zircon-type ScAsO$_4$, temp. 300 K by DFT-r2SCAN -> lattice thermal conductivity (a) 9.3 W/(m K), lattice thermal conductivity (b) 9.3 W/(m K), lattice thermal conductivity (c) 11 W/(m K)
CuP2 (P21/c), (001) surface, ending in CuP over P, from the bulk band edges by DFT-r2SCAN -> surface electron affinity 4.09 eV
I4/mcm Hf2Ge(112) on Pnma TcP3(100) by r2SCAN+rVV10 (remark: this method failed a lab check: work of separation) -> work of separation 3.41 J/m²
Cs4HfSe4 (I-42m) by r2SCAN+rVV10 -> hole mass (in the ab plane) 4.0 m_e, hole mass (along c) 2.1 m_e
monoclinic Co1 Na2 O6 Pt2 (C2/m) by r2SCAN+U -> magnetisation 0.26 T
tetragonal Ir1 Ru1 Ti2 (P4/mmm) by DFT-r2SCAN -> electrons per atom (filled shells, Ti 3d) 2.8, band centre from the Fermi level (filled shells, Ti 3d) -3.25 eV, electrons per atom (filled shells, Ru 4d) 7.4, band centre from the Fermi level (filled shells, Ru 4d) -3.44 eV, electrons per atom (filled shells, Ir 5d) 8.0, band centre from the Fermi level (filled shells, Ir 5d) -4.11 eV
rhombohedral Ni4 Sc3 Zn1 (R$\bar{3}$m) by DFT-r2SCAN -> colour CIELAB (L*) 71, colour CIELAB (a*) 4, colour CIELAB (b*) 3, colour CIELAB (C*) 5
hexagonal C2 Cu1 Ga1 Hf4 (P$\bar{6}$m2) by DFT-r2SCAN -> width of hyperbolic range 0.00 eV, mean interband ε2 from 800 to 2500 nm 35